Within GGA-PBEsol, monoclinic SnGeO₄ [P2₁/m] is found to have a cell volume V (12 atoms) of 146.1 Å³ and a volume per atom of 12.18 Å³.